Calculated properties

Compound; Space group; System; Method; Sommerfeld coefficient [mJ/(mol K²)]; experiment
Ti6CuTeSe; P-6, No. 174; -; PBEsol+DMFT; 15.003; -
LiNbIrAl; P4/nmm, No. 129; -; PBEsol+DMFT; 3.328; -
monoclinic NbTe2; -; -; PBEsol+DMFT; 3.174; Sommerfeld coefficient 3 mJ/(mol K²)
CrFe5Pd2; I4/mmm, No. 139; at the lattice parameters of CrFe5Cu2; PBEsol+DMFT; 76.640; -